First-principles data

ZrIr7 (Fm-3m) by OFR2 → volume of the conventional unit cell 470.3 Å³, number of atoms in the cell 32, volume per atom 14.70 Å³